First-principles data

[r2SCAN+rVV10] a-Ga–Ge–Te (8 at.% Ga, 25 at.% Ge and 67 at.% Te) (remark: a learned potential made the glass): ρ = 5.386 g/cm³, Young's modulus = 23.3 GPa, ⟨CN⟩ = 2.77, mean bond distance = 2.683 Å, formation energy per atom = -0.0112 eV per atom
[r2SCAN meta-GGA] Ga2Si2O7 (C2/c): mass density = 4.20 g/cm³, energy relative to the most stable decomposition products = 27 meV per atom, cohesive energy of the solid = 5.71 eV per atom
[r2SCAN+rVV10] MgGe2Se5 (Pnma): mass density = 4.48 g/cm³, energy relative to the most stable decomposition products = 37 meV per atom, cohesive energy of the solid = 3.50 eV per atom
[r2SCAN meta-GGA] Ca2Mg2NiAs3 (P63/mmc): mass density = 3.97 g/cm³, energy relative to the most stable decomposition products = 45 meV per atom, cohesive energy of the solid = 3.61 eV per atom, DOS at the Fermi level = 0.31 per eV per atom
[r2SCAN+U+rVV10] YVI5 (C2/m): mass density = 4.83 g/cm³, energy relative to the most stable decomposition products = 23 meV per atom
[HSE06 hybrid DFT] ordered AlSe0.5S0.5 (Cmme), 2/2 SL: mass density = 3.675 g/cm³, avg. NN distance rNN = 2.397 Å, cell parameter a = 5.301 Å, lattice parameter b = 10.63 Å, c = 10.59 Å, avg. distance from S to its 5 NNs = 2.559 Å
[r2SCAN meta-GGA] InCl3 (indium(III) chloride) (C2/m): mass density = 3.27 g/cm³, energy relative to the most stable decomposition products = -342 meV per atom, cohesive energy of the solid = 2.97 eV per atom [measured: density 3.46 g/cm³ (298 K), cohesive energy 2.92 eV per atom (heats of formation)]
[r2SCAN+rVV10] a-SiYBOx (Si:Y:B = 70:16:14) (remark: a learned potential made the glass): ρ = 2.673 g/cm³, Young's modulus = 58.359 GPa, average cation coordination number = 4.155, mean bond distance = 1.748 Å, formation energy per atom = -3.039 eV per atom
[r2SCAN+rVV10] Na2Si3B12 (P42/mmc): mass density = 2.62 g/cm³, energy relative to the most stable decomposition products = 216 meV per atom, cohesive energy of the solid = 5.32 eV per atom
[r2SCAN+rVV10] Hg2GeSe4 (I-4): mass density = 7.09 g/cm³, energy relative to the most stable decomposition products = -15 meV per atom, cohesive energy of the solid = 2.61 eV per atom [measured: density 7.231 g/cm³ (low-temperature tetragonal, calculated from lattice parameters, X-ray)]
[r2SCAN meta-GGA] Y2Ir2Ge (Immm): mass density = 10.53 g/cm³, energy relative to the most stable decomposition products = 38 meV per atom, cohesive energy of the solid = 6.19 eV per atom, DOS at the Fermi level = 0.60 per eV per atom
[r2SCAN+rVV10] a-SiLiAlSrOx (Si:Li:Al:Sr = 50:23:15:12) (remark: a learned potential made the glass): ρ = 2.76 g/cm³